Simulation summary

GaPBr [R-3m, #166] by r2SCAN+rVV10 shifted to the HSE06 gap -> refractive index n (λ → ∞) 2.47, high-frequency dielectric constant ε∞ 6.10, n at 589 nm 2.66, birefringence in the long-wavelength limit 0.149, birefringence (λ = 589 nm) 0.097, photon energy at which the direct absorption coefficient reaches 1 μm⁻¹ 2.62 eV
Ca₃OTe₂ [C2/c, #15] by r2SCAN+rVV10 shifted to the HSE06 gap -> refractive index n (λ → ∞) 2.29, high-frequency dielectric constant ε∞ 5.25, n at 589 nm 2.43, birefringence in the long-wavelength limit 0.052, birefringence (λ = 589 nm) 0.068, Vd 13
NaBaInS3 [Cmcm] by r2SCAN+rVV10 shifted to the HSE06 gap -> refractive index n (λ → ∞) 2.22, high-frequency dielectric constant ε∞ 4.94, n at 589 nm 2.34, birefringence in the long-wavelength limit 0.039, birefringence (λ = 589 nm) 0.037, photon energy at which the direct absorption coefficient reaches 1 μm⁻¹ 2.74 eV
PbCs₂TeSe [P2₁/m, #11] by r2SCAN+rVV10 shifted to the HSE06 gap -> refractive index n (λ → ∞) 2.36, high-frequency dielectric constant ε∞ 5.58, n at 589 nm 2.78, birefringence in the long-wavelength limit 0.271, birefringence (λ = 589 nm) 0.730, photon energy at which the direct absorption coefficient reaches 1 μm⁻¹ 1.88 eV
AlScZnO₄ [Imma, #74] by r2SCAN shifted to the HSE06 gap -> refractive index n (λ → ∞) 1.87, high-frequency dielectric constant ε∞ 3.50, n at 589 nm 1.90, birefringence in the long-wavelength limit 0.050, birefringence (λ = 589 nm) 0.054, Vd 46
TcHg₂Cl₈ [C2/m, #12] by r2SCAN+rVV10 shifted to the HSE06 gap -> refractive index n (λ → ∞) 2.08, high-frequency dielectric constant ε∞ 4.33, n at 589 nm 2.21, birefringence in the long-wavelength limit 0.104, birefringence (λ = 589 nm) 0.143, photon energy at which the direct absorption coefficient reaches 1 μm⁻¹ 2.63 eV
RbTi2Cl7 [P21/m] by r2SCAN+U+rVV10 shifted to the HSE06 gap -> refractive index n (λ → ∞) 1.86, high-frequency dielectric constant ε∞ 3.45, n at 589 nm 1.91, birefringence in the long-wavelength limit 0.103, birefringence (λ = 589 nm) 0.137, Vd 16
Au₂SrF₈ [I422, #97] by r2SCAN shifted to the HSE06 gap -> refractive index n (λ → ∞) 1.60, high-frequency dielectric constant ε∞ 2.57, n at 589 nm 1.62, birefringence in the long-wavelength limit 0.097, birefringence (λ = 589 nm) 0.105, Vd 44